Simulation summary

We ran r²SCAN on TaMoB2 in Amm2 (substrate: Si(111)) and found that its misfit strain for the best simple lattice match to Si(111) is 22.1 % and its smallest commensurate supercell area on Si(111) with at most 2% strain is 180 Å².